Calculated properties

Within DFT (r2SCAN), ScInAl₂N₄ (Cm) is found to have an E_f of -1.09 eV atom⁻¹.